DFT results

At the HSE06 level, cubic CoTaSi (F-43m, No. 216) shows a median photon energy of the optical transitions of 3.941 eV.

According to rev-vdW-DF2, triclinic SnSi₃S₄Te₄ (P1, No. 1) has a median photon energy of the optical transitions of 4.154 eV, an E_mix (ref. SiSTe and SnSTe, both P21/c) of 1.520 meV per atom and a hole effective mass (harmonic mean over directions) of 1.282 m_0.

According to M11, trigonal Yb₆O₆SeS₂ (P-31m, No. 162) has a median photon energy of the optical transitions of 13.43 eV.

According to HSE06+BSE, RbAuO2 (C2/m) has a median photon energy of the optical transitions of 6.752 eV.

At the mBJ level, tetragonal InRbF₂Cl₂ (P4/mmm, No. 123) shows a median photon energy of the optical transitions of 13.04 eV.

At the SOGGA level, monoclinic Mg₂As₂O₇ (C2/m, No. 12) (with the lattice vectors of Mg₂Ta₂O₇) shows a median photon energy of the optical transitions of 9.051 eV.

According to r²SCAN, Ba2CPNI2 (Cm) has a median photon energy of the optical transitions of 6.500 eV.